Calculated properties

WC-type niobium mononitride
functional: LDA
volume of the conventional unit cell: 20.99 Å³
number of atoms in the cell: 2

B33 HfPt in Cmcm
functional: r2SCAN
volume of the conventional unit cell: 149.3 Å³
number of formula units Z: 4

Ru2InSb5 in Pmn2_1
functional: r2SCAN+rVV10
volume of the conventional unit cell (Z = 2): 375.0 Å³
volume per atom: 23.44 Å³

MgCdSi2As4 in Aem2
functional: r2SCAN
volume of the conventional unit cell: 763.9 Å³
number of formula units Z: 4
volume per atom: 23.87 Å³

La2TaNbO8 in P2
functional: MACE-MPA-0 (machine-learned potential)
volume of the conventional unit cell: 169.2 Å³
number of formula units Z: 1

TiCu2F8 in P-3m1
functional: BLYP
remark: doubtful
volume of the conventional unit cell (11 atoms): 140.9 Å³

HfNbAlC in P-6m2
functional: PBE
volume of the conventional unit cell (Z = 2): 124.3 Å³
volume per atom: 15.54 Å³

Sm(OH)S·H2O in Pm
functional: vdW-DF-cx
volume of the conventional unit cell (Z = 1): 78.75 Å³

NaZn4As3 in R-3m
functional: r2SCAN+rVV10
volume of the conventional unit cell (hexagonal axes, 24 atoms): 476.4 Å³

Sn4PtS5Se5 in Cm
functional: r2SCAN+D3(BJ)
volume of the conventional unit cell (30 atoms): 719.6 Å³

cubic perovskite SrNbO3 in Pm-3m
functional: PBE
volume of the conventional unit cell: 66.71 Å³
number of atoms in the cell: 5

sphene (calcium titanium silicate) in C2/c
functional: r2SCAN
volume of the conventional unit cell (Z = 4): 368.3 Å³
volume per atom: 11.51 Å³

AgCuAl4 in Cmme
functional: EAM (force field)
remark: doubtful: it relaxed to a cell whose proportions differ from the given one's by over 8%
volume of the conventional unit cell (Z = 4): 413.9 Å³

NiFe2 in Fm-3m
functional: PBEsol
volume of the conventional unit cell (Z = 4): 157.6 Å³

AgAuSe in P2_1/m
functional: r2SCAN
volume of the conventional unit cell: 149.4 Å³
number of atoms in the cell: 6

DyMgCoNi3 in R3m
functional: r2SCAN
volume of the conventional unit cell (hexagonal axes): 253.6 Å³
number of formula units Z: 3
volume per atom: 14.09 Å³